Computed values

With r2SCAN with HSE06 band edges, we obtain for a nitrogen-for-oxygen substitution in AuSbO3 [No. 12] (crystallographic position 8j, x/a = 0.13, y/b = 0.19, z/c = 0.33) (remark: The perfect crystal gains by a distortion that a defect or a carrier set off in another calculation, so it is probably unstable at 0 K, and these numbers are for the undistorted form) a unpaired electrons (charge 0) of 1 and a unpaired electrons (charge -1) of 0.00.

Calculations on Ta vacancy in GeTa2O6 [Cc] (site 4a at 0.16 0.25 0.37) with r2SCAN with HSE06 band edges yield a unpaired electrons (charge +1) of 0.00, a unpaired electrons (charge 0) of 1, a unpaired electrons (charge -1) of 0.00, a unpaired electrons (charge -3) of 0.00 and a unpaired electrons (charge -5) of 0.00.

With r2SCAN+rVV10 with HSE06 band edges, we obtain for a lanthanum-for-calcium substitution in Ca6Sb2AsP [No. 14] (4e site (0.14, 0.19, 0.44)) (remark: further charges may be stable) a unpaired electrons (charge +1) of 0.00 and a unpaired electrons (charge 0) of 1.

With r2SCAN+rVV10 with HSE06 band edges, we obtain for an aluminum-for-magnesium substitution in ordered Mg0.5Cd0.5Te [No. 31] a unpaired electrons (charge +1) of 0.00, a unpaired electrons (charge 0) of 1 and a unpaired electrons (charge -1) of 0.00.

Calculations on an interstitial hydrogen atom in LaPdSbO6 [No. 149] with r2SCAN with HSE06 band edges yield a unpaired electrons (charge +1) of 0.00, a unpaired electrons (charge 0) of 1 and a unpaired electrons (charge -1) of 0.00.

Calculations on a sulfur-for-oxygen substitution in β-beryllium oxide with r2SCAN with HSE06 band edges yield a unpaired electrons (charge +3) of 1, a unpaired electrons (charge +1) of 1 and a unpaired electrons (charge 0) of 0.00.

Calculations on Ba vacancy in BaSr2GaO4F [I4/mcm] with r2SCAN with HSE06 band edges yield a unpaired electrons (charge 0) of 0.00, a unpaired electrons (charge -1) of 1 and a unpaired electrons (charge -2) of 0.00.

Calculations on S on O's site in Li2O [Fm-3m] with r2SCAN with HSE06 band edges yield a unpaired electrons (charge +1) of 1 and a unpaired electrons (charge 0) of 0.00.